Formula & Method & VBM of the film relative to the substrate [eV] & CBM of the film relative to the substrate [eV] \\
\hline
orthorhombic RbO(001) grown on tetragonal CuInSe2(110) & r2SCAN+rVV10 with HSE06 band edges & 0.292 & 3.05 \\
cubic AlAs(110) grown on trigonal SrMg2As2(0001) & r2SCAN+rVV10 with HSE06 band edges & 0.08 & 0.20 \\